Crystal, Symmetry, Theory, Result
C16H11Cl2CuN3O2, P-1, r2SCAN+rVV10, theoretical least direct gap 1.52 eV
Ti3RhN, Pm-3m, r2SCAN meta-GGA, interband ε2 (3 eV) 21; interband ε2 (5 eV) 8.9
Ba2LaTaO6, R-3, vdW-DF2, volume 17 Å³ per atom
L12 VCo3, -, r2SCAN meta-GGA, magnetisation 0.50 T; spin polarisation at Fermi level -93 %